Computed values

Ag2NpSe3 [#157]
functional: r2SCAN+rVV10
energy above hull (E_hull): 56 meV atom⁻¹
E_coh: 4.05 eV per atom
mass per unit volume: 7.42 g cm⁻³
formation energy E_f calculated with spin–orbit coupling (SOC): -0.818 eV per atom